First-principles data

According to HSE06+BSE, trigonal GaHgCsF6 [P312, No. 149] has a binding energy E_b of the lowest-energy direct exciton of 2.066 eV, a first bright exciton energy E_X of 3.789 eV and a 589 nm refractive index with excitonic contributions included of 1.569. At the HSE06+BSE level, trigonal Al3Sr3Si2SbO14 [P321, No. 150] (+1.5% biaxial strain in (0001), no Poisson relaxation) shows a binding energy E_b of the lowest-energy direct exciton of 1.064 eV, a first bright exciton energy E_X of 4.809 eV and a 589 nm refractive index with excitonic contributions included of 1.788. According to HSE06+BSE, cubic Cs2SiH6 [Fm-3m, No. 225] has a binding energy E_b of the lowest-energy direct exciton of 0.775 eV and a 589 nm refractive index with excitonic contributions included of 1.948. According to HSE06+BSE, tetragonal HgLi2Br4 [I-42m, No. 121] (under an applied pressure of 0.5 GPa) has a binding energy E_b of the lowest-energy direct exciton of 0.727 eV, a first bright exciton energy E_X of 2.851 eV and a 589 nm refractive index with excitonic contributions included of 2.158. At the HSE06+BSE level, SiH3Br [Pmn21] shows a binding energy E_b of the lowest-energy direct exciton of 1.758 eV, a first bright exciton energy E_X of 4.092 eV and a 589 nm refractive index with excitonic contributions included of 1.767. At the HSE06+BSE level, orthorhombic SiH3I [Cmc21, No. 36] (under an applied pressure of 4 GPa) shows a binding energy E_b of the lowest-energy direct exciton of 0.632 eV, a first bright exciton energy E_X of 4.368 eV and a 589 nm refractive index with excitonic contributions included of 2.281. At the HSE06+BSE level, MgAu2F12 [P-4m2] shows a binding energy E_b of the lowest-energy direct exciton of 3.214 eV and a first bright exciton energy E_X of 2.420 eV. At the HSE06+BSE level, C3H5AuClN [P21/m] (at 8 GPa) shows a binding energy E_b of the lowest-energy direct exciton of 1.105 eV, a first bright exciton energy E_X of 2.840 eV and a 589 nm refractive index with excitonic contributions included of 2.237.